formula  space group  functional  result
Y2PdSi3  Imm2, no. 44  r2SCAN  ε″ (interband, 0.5 eV) 29; ε″ (interband, 0.75 eV) 21; ε″ (interband, 1 eV) 26; ε″ (interband, 1.25 eV) 28; ε″ (interband, 1.5 eV) 23; ε″ (interband, 2 eV) 14
BaAu6Ga  R-3m, no. 166  r2SCAN  ε″ (interband, 0.5 eV) 79; ε″ (interband, 0.75 eV) 49; ε″ (interband, 1 eV) 32; ε″ (interband, 1.25 eV) 21; ε″ (interband, 1.5 eV) 20; ε″ (interband, 2 eV) 19
NiPd3Te8  C2/m  r2SCAN+rVV10  ε″ (interband, 0.5 eV) 90; ε″ (interband, 0.75 eV) 63; ε″ (interband, 1 eV) 45; ε″ (interband, 1.25 eV) 40; ε″ (interband, 1.5 eV) 39; ε″ (interband, 2 eV) 20
Ir4AlB3  Pmmm, no. 47  r2SCAN  ε″ (interband, 0.5 eV) 40; ε″ (interband, 0.75 eV) 21; ε″ (interband, 1 eV) 16; ε″ (interband, 1.25 eV) 18; ε″ (interband, 1.5 eV) 15; ε″ (interband, 2 eV) 13
AgZnIn  P3m1  r2SCAN  ε″ (interband, 3 eV) 6.0; ε″ (interband, 5 eV) 2.1
Zr6Pd7Ga16  Fm-3m, no. 225  r2SCAN  ε″ (interband, 3 eV) 16; ε″ (interband, 5 eV) 11
MnRhPt2  P4/mmm  r2SCAN  ε″ (interband, 0.5 eV) 150; ε″ (interband, 0.75 eV) 80; ε″ (interband, 1 eV) 56; ε″ (interband, 1.25 eV) 39; ε″ (interband, 1.5 eV) 30; ε″ (interband, 2 eV) 25
CrMnFeAs  F-43m, no. 216  r2SCAN  ε″ (interband, 0.5 eV) 25; ε″ (interband, 0.75 eV) 22; ε″ (interband, 1 eV) 18; ε″ (interband, 1.25 eV) 21; ε″ (interband, 1.5 eV) 19; ε″ (interband, 2 eV) 31